First-principles data

According to DD-r2SCANH with spin-orbit coupling, Al2HfO5 (space group P2/m) has a calculated Eg of 6.95 eV. According to HSE, NbTeCl3 (space group P-1, no. 2) has a calculated Eg of 1.96 eV. According to HSE, TlBiS2 (space group Fd-3m, no. 227) has a calculated Eg of 0.47 eV. When TlBiS2 (R-3m) is measured, the band gap is 0.4 eV. According to GW (G0W0 from PBE), KH (space group Fm-3m, no. 225) has a calculated Eg of 5.89 eV. According to r²SCAN, rock-salt MgSe (space group Fm-3m, no. 225) (ε_[110] = +3%, uniaxial) has a calculated Eg of 2.13 eV. When unstrained MgSe (zincblende, F-43m) is measured, the band gap is 4.0 eV. According to PBE0, GaBP2 (space group P-4m2) has a calculated Eg of 1.80 eV. At the HSE level, half-Heusler TiCoSb (space group F-43m) shows a calculated Eg of 1.50 eV. According to GGA-PBEsol, TaNb (space group Pm-3m, no. 221) (with the lattice vectors of TaMo) has a calculated Eg of 0.00 eV. According to HSE, a nanosheet of Sn2Ge2Te5Se3 has a calculated Eg of 0.00 eV. At the r²SCAN level, Li2MgPb (space group P6_3/mmc, no. 194) shows a calculated Eg of 0.00 eV. According to r2SCAN+U, Ca2Fe2O5 (space group Pmmm, no. 47) has a calculated Eg of 2.12 eV. According to GW (G0W0 from r2SCAN), InOI (space group Pmmn) (start: r²SCAN) has a calculated Eg of 2.83 eV. At the GGA-PBEsol level, VFeBi (space group F-43m, no. 216) shows a calculated Eg of 0.33 eV. According to HSE, a nanosheet of ZrSeTe has a calculated Eg of 0.95 eV. According to PBE0, W2SeTe3 (space group P3m1, no. 156) (external pressure of 4 GPa) has a calculated Eg of 1.41 eV. At the DD-r2SCANH level, Ca5(BO3)3F (space group Cm) shows a calculated Eg of 8.07 eV.